AMSET without the carriers' screening of phonons (r2SCAN's bands fitted to HSE06's, with spin-orbit coupling) run on K3SbSe3 [P2_13] finished: relative contribution of polar optical phonons to hole scattering in the pure crystal at 600 K = 96 %, thermoelectric power factor (PF) anisotropy ratio, best/worst axis, with hole doping optimized for the best axis (AMSET, T = 600 K) = 1.0, maximum p-type power factor along the best axis at 600 K from AMSET = 0.6 μW/(cm K²), hole conductivity σ_p from AMSET (10¹⁹ holes/cm³, 600 K) = 0.00 S/cm, hole mobility at p = 10¹⁹ cm⁻³ and 600 K (AMSET) = 0.0 cm²/Vs